First-principles data

## KBaSb [F4̄3m, cubic], temperature: 900, bands: hse06, doping: 19
Boltzmann transport at a constant relaxation time (r²SCAN's bands fitted to HSE06's, without spin-orbit coupling) results
Seebeck coefficient with 10¹⁹ electrons per cm³ at 900 K from the bands alone: -478 μV/K
conductivity mass with 10¹⁹ electrons per cm³ at 900 K: 0.67 mₑ
complexity factor with 10¹⁹ electrons per cm³ at 900 K: 2.9
peak power factor with electrons at 900 K for 10 fs: 73.7 μW/(cm K²)
peak power factor with electrons at 900 K for 10 fs along the best axis: 73.7 μW/(cm K²)
ratio of the best axis's peak power factor with electrons at 900 K to the worst axis's at that doping: 1.0